Computed values

Task: estimate the strained cells' stresses (r2SCAN) result for lithium magnesium germanate (Li₂MgGeO₄) (Pmn2₁, no. 31).
Answer: longitudinal modulus used as AMSET input 154 GPa

Task: estimate the r2SCAN+rVV10 result for Bi₂NaKCl₈ (P2/m, no. 10).
Answer: hull distance 54 meV/atom, atomisation energy per atom 3.00 eV atom⁻¹, density 3.55 g/cc and formation energy with SOC -1.457 eV atom⁻¹